Fe₄PtAl₅ in P4/mmm
functional: r²SCAN
logarithmic volume derivative of the magnetic moment: 2.61
bulk modulus under hydrostatic loading: 119 GPa

Fe₅Al in C2/m
functional: r²SCAN
logarithmic volume derivative of the magnetic moment: 0.71
bulk modulus under hydrostatic loading: 159 GPa

Sr₁₁Ir₄O₂₄ in I4₁/a
functional: r²SCAN
logarithmic volume derivative of the magnetic moment: 0.12
bulk modulus under hydrostatic loading: 100 GPa

Sc₅FeZn₄ in P4/mmm
functional: r²SCAN
logarithmic volume derivative of the magnetic moment: 1.37
bulk modulus under hydrostatic loading: 80.0 GPa

Ta₃Te₄ in C2/m
functional: r²SCAN
logarithmic volume derivative of the magnetic moment: 4.63
bulk modulus under hydrostatic loading: 73.2 GPa

Cr₃Mn₃B₄ in Amm2
functional: r²SCAN
logarithmic volume derivative of the magnetic moment: 2.42
bulk modulus under hydrostatic loading: 229 GPa

Ba₃PdIn in C2/m
functional: r²SCAN
logarithmic volume derivative of the magnetic moment: 0.70
bulk modulus under hydrostatic loading: 18.8 GPa

Zr₂Co₂In in Cmmm
functional: r²SCAN
logarithmic volume derivative of the magnetic moment: 1.40
bulk modulus under hydrostatic loading: 115 GPa

CrPd5As in P4/mmm
functional: r²SCAN
logarithmic volume derivative of the magnetic moment: 0.44
bulk modulus under hydrostatic loading: 160 GPa

Ba₂V₂O₅ in P4/mmm
functional: r2SCAN+U
logarithmic volume derivative of the magnetic moment: 0.45
bulk modulus under hydrostatic loading: 119 GPa

Ni₄AgIn in F4̄3m
functional: r²SCAN
logarithmic volume derivative of the magnetic moment: 4.95
bulk modulus under hydrostatic loading: 156 GPa

Cr3MnIr12 in P4/mmm
functional: r²SCAN
logarithmic volume derivative of the magnetic moment: 2.04
bulk modulus under hydrostatic loading: 310 GPa

Mn₂RuRh in P4/mmm
functional: r²SCAN
logarithmic volume derivative of the magnetic moment: 0.72
bulk modulus under hydrostatic loading: 195 GPa

MnPd4In in C2/m
functional: r²SCAN
logarithmic volume derivative of the magnetic moment: 0.26
bulk modulus under hydrostatic loading: 150 GPa

Eu2Co(SO4)2(TeO3)2 in P-1
functional: r2SCAN+U
logarithmic volume derivative of the magnetic moment: 0.04
bulk modulus under hydrostatic loading: 41.6 GPa

V14MoRh in P4/mmm
functional: r²SCAN
logarithmic volume derivative of the magnetic moment: 21.9
bulk modulus under hydrostatic loading: 194 GPa

V₂FeRh in P4/mmm
functional: r²SCAN
logarithmic volume derivative of the magnetic moment: 2.47
bulk modulus under hydrostatic loading: 167 GPa

Ba₃CuAg in C2/m
functional: r2SCAN+rVV10
logarithmic volume derivative of the magnetic moment: 0.53
bulk modulus under hydrostatic loading: 13.3 GPa

CrNiP₂ in Pmc2₁
functional: r²SCAN
logarithmic volume derivative of the magnetic moment: 2.70
bulk modulus under hydrostatic loading: 140 GPa